YSc2N3 (space group Immm, No. 71) was studied in r2SCAN meta-GGA, where its unit-cell volume equals 150.1 Å³ and its number of formula units Z equals 2.
Pb2OF2 (space group C2/m, No. 12) was studied in DFT-LDA, where its unit-cell volume equals 370.9 Å³, its number of atoms in the cell equals 20 and its volume per atom equals 18.54 Å³.
Cu2InAlO4 (space group P-3m1, No. 164) was studied in r2SCAN meta-GGA, where its unit-cell volume (8 atoms) equals 93.92 Å³.
Within r2SCANh, scheelite-type PbWO4 (space group I41/a) is found to have a unit-cell volume of 359.8 Å³ and a number of formula units Z of 4.
Within HISS, VPdGeSi (space group Pmn21, No. 31) is found to have a unit-cell volume of 115.3 Å³ and a number of atoms in the cell of 8.
NiMn2O6 (space group Pnnm, No. 58) was studied in r2SCAN+U, where its unit-cell volume equals 180.9 Å³, its number of formula units Z equals 2 and its volume per atom equals 10.05 Å³.
Within optB88-vdW, In4Se3S (space group P-6m2) is found to have a unit-cell volume of 480.2 Å³ and a number of formula units Z of 2.
NdNiSb2 (space group P4/nmm) was studied in r2SCAN meta-GGA, where its unit-cell volume (Z = 2) equals 189.0 Å³.
Fe2B2O5 (space group P-1, No. 2) was studied in HSE06 hybrid DFT, where its unit-cell volume (18 atoms) equals 182.3 Å³.
ZrTiSe4 (space group P2/m, No. 10) was studied in optB86b-vdW, where its unit-cell volume equals 139.7 Å³ and its number of formula units Z equals 1.
NASICON-type Ti4Sn(PO4)6 was studied in r2SCAN meta-GGA, where its unit-cell volume (hexagonal axes) equals 1364 Å³, its number of atoms in the cell equals 105 and its volume per atom equals 12.99 Å³.
Within r2SCAN meta-GGA, Pd2Te3 (space group R-3, No. 148) is found to have a unit-cell volume (hexagonal axes, 30 atoms) of 735.2 Å³.
Within r2SCAN meta-GGA, ZrTiSi (space group P4/nmm, No. 129) is found to have a unit-cell volume (Z = 2) of 107.4 Å³.
CrSn4 (space group Im-3m, No. 229) was studied in DFT-LDA, where its unit-cell volume (Z = 2) equals 235.3 Å³ and its volume per atom equals 23.53 Å³.
Within PET-MAD-S 1.6 (machine-learned potential), GeO2 (space group P63/mmc, No. 194) is found to have a unit-cell volume (12 atoms) of 247.5 Å³.
Within BEEF-vdW, InSbSe3 (space group Cm, No. 8) is found to have a unit-cell volume of 291.0 Å³ and a number of formula units Z of 2.
Within GGA-PBEsol, ScGaAlN3 (space group P3m1, No. 156) is found to have a unit-cell volume of 71.98 Å³ and a number of formula units Z of 1.
Within r2SCAN+rVV10, Hf3S (space group I-4, No. 82) is found to have a unit-cell volume of 593.0 Å³ and a number of atoms in the cell of 32.
La2GeMoN4 (space group P-6m2, No. 187) was studied in LAK, where its unit-cell volume (Z = 1) equals 121.3 Å³.
Within r2SCAN meta-GGA, KPdSn (space group P21/m) is found to have a unit-cell volume (6 atoms) of 177.7 Å³.
V2Si2O7 (space group P-1, No. 2) was studied in r2SCAN+U, where its unit-cell volume (11 atoms) equals 118.8 Å³.
Be3ZnSe4 (space group P-43m, No. 215) was studied in vdW-DF3-opt1, where its unit-cell volume equals 146.8 Å³ and its number of formula units Z equals 1.
Within CHGNet 0.3.0 (machine-learned potential), spinel ZnIn2O4 (space group Fd-3m, No. 227) is found to have a unit-cell volume of 738.6 Å³ and a number of atoms in the cell of 56.
Within r2SCAN+rVV10, CoTe3 (space group P2/m) is found to have a unit-cell volume of 294.4 Å³ and a number of atoms in the cell of 12.
Within r2SCAN+rVV10, Mg2SeS (space group P-4m2, No. 115) is found to have a unit-cell volume (4 atoms) of 96.88 Å³.
CsCdH3 (space group Pm-3m, No. 221) was studied in LAK, where its unit-cell volume (Z = 1) equals 84.21 Å³.
Within r2SCAN meta-GGA, V5Cr2C5 (space group C2/m) is found to have a unit-cell volume (24 atoms) of 240.7 Å³.
cobalt blue (CoAl2O4) was studied in r2SCAN+U, where its unit-cell volume (56 atoms) equals 532.6 Å³.
TiVTe2 (space group P63/mmc, No. 194) was studied in r2SCAN+rVV10, where its unit-cell volume (8 atoms) equals 179.6 Å³.
Within GGA-PBEsol, InBPSb (space group P3m1, No. 156) is found to have a unit-cell volume (Z = 1) of 85.86 Å³.
Within HSE06 hybrid DFT, CdZnS2 (space group Pmn21, No. 31) is found to have a unit-cell volume (8 atoms) of 180.6 Å³.
Within AM05, Ni4GeSn (space group P-6m2, No. 187) is found to have a unit-cell volume of 75.64 Å³ and a number of atoms in the cell of 6.